DFT-r2SCAN gives Sc2FeSiGe (space group C2/m) a conventional cell volume (20 atoms) of 328.9 Å³. HSE12 gives Ti4CoHg3 (space group P4/mmm) a conventional cell volume (8 atoms) of 139.6 Å³ and a volume per atom of 17.45 Å³. DFT (LDA) predicts that tetragonal LaC2 (space group I4/mmm) has a conventional cell volume (6 atoms) of 96.55 Å³. SevenNet-0 (machine-learned potential) predicts that Au6InSb (space group I4/mmm) has a conventional cell volume (Z = 2) of 323.5 Å³. AM05 gives Cu4PtAl5 (space group P4/mmm) a conventional cell volume (Z = 1) of 133.0 Å³. DFT-PBE predicts that Ag2HgF12 (space group R-3) has a conventional cell volume (hexagonal axes) of 769.9 Å³, a number of atoms in the cell of 45 and a volume per atom of 17.11 Å³. DFT-r2SCAN predicts that Ni3Al2Si (space group Cmmm) has a conventional cell volume of 137.8 Å³, a number of formula units Z of 2 and a volume per atom of 11.48 Å³. DFT-r2SCAN predicts that HfTi2GeO8 (space group Immm) has a conventional cell volume of 256.1 Å³, a number of formula units Z of 2 and a volume per atom of 10.67 Å³.